Computed values

[r2SCAN] Dy₂S₅Zr [Pnma, No. 62], (110) surface plane, S termination above 2 S (remark: 4f levels left out): theoretical surface bandgap Eg = 1.53 eV
[HSE06] Ca₃N₃V [Cmcm, No. 63], Si substituting for N (Si_N), 8g (0.19, 0.62, 0.25): (+/0) level relative to the valence band maximum = 0.24 eV, (+/0) level's depth below the conduction band minimum = 1.65 eV, (0/−) level relative to the valence band maximum = 1.09 eV, (0/−) level's depth below the conduction band minimum = 0.80 eV
[r2SCAN+rVV10] RuAl(110) (Pm3̄m) on top of SrMg₂As₂(101̄1) (P3̄m1) (remark: this method failed a lab check: work of separation): W_sep = 1.51 J/m²
[r2SCAN] Bi₄NbTi₄ [I4/m, No. 87]: Ti magnetic moment = 0.43 μB, Nb magnetic moment = -0.18 μB